Simulation summary

When SnSc4S7 [P-3m1] is calculated with r2SCAN+rVV10, the volume of the unit cell is 261.9 Å³ and the number of atoms in the cell is 12. We ran HSE06 on trigonal LaOs3O9 [P-3c1, trigonal] and found that its volume of the unit cell is 331.8 Å³, its number of formula units Z is 2 and its volume per atom is 12.76 Å³.